Calculated properties

formula, symmetry, method, remark, result
KBi₄O₆I, P6/mmm, SevenNet-0 (machine-learned potential), -, unit cell volume 328.2 Å³; number of atoms in the cell 12; volume per atom 27.35 Å³
SnZr₅N₈, R3̄m, DFT (PBE), -, "cell volume (hexagonal axes, Z = 3) 578.4 Å³"
DyFe₂Al, P3̄m1, r2SCAN meta-GGA, -, conventional cell volume (24 atoms) 400.8 Å³
Ag₂BeSiSe₂S₂, Pc, r2SCAN+rVV10, -, conventional cell volume (16 atoms) 328.8 Å³
face-centered cubic Pt, -, PET-MAD-S 1.6 (machine-learned potential), -, unit cell volume (4 atoms) 61.66 Å³; volume per atom 15.42 Å³
LiAgS, R3̄m, r2SCAN+D4, -, unit cell volume (hexagonal axes) 311.2 Å³; number of formula units Z 6
PbGeSi, P3̄m1, DFT (PBEsol), -, conventional cell volume (6 atoms) 155.3 Å³; volume per atom 25.88 Å³
MgNiCu, Imma, r2SCAN meta-GGA, -, volume of the unit cell 160.6 Å³; number of formula units Z 4
InGa₂AlSb₄, P3m1, r2SCAN meta-GGA, -, volume of the unit cell 244.2 Å³; number of formula units Z 1
nickeline (NiAs), P6₃/mmc, DFT (PBE), -, cell volume 58.19 Å³; number of formula units Z 2
Rb2(N3)Br, P4/mbm, r2SCAN+rVV10, -, cell volume V 278.6 Å³; number of atoms in the cell 12; volume per atom 23.22 Å³
CsTlO₂, R3̄m, HSE06+D3, -, unit cell volume (hexagonal axes) 208.9 Å³; number of atoms in the cell 12
Er₂O₂(SO₄), I4̄2m, r2SCAN meta-GGA, -, volume of the unit cell 220.5 Å³; number of atoms in the cell 18; volume per atom 12.25 Å³
LuGaO₃, C2/m, DFT (PBE), doubtful, unit cell volume 242.4 Å³; number of formula units Z 4; volume per atom 12.12 Å³
CoNi₁₂Cu₃, P4/mmm, r2SCAN+rVV10, -, unit cell volume 168.7 Å³; number of formula units Z 1; volume per atom 10.54 Å³
Mg₃PdCu₈, P4̄m2, SevenNet-l3i5 (machine-learned potential), -, cell volume V 167.5 Å³; number of atoms in the cell 12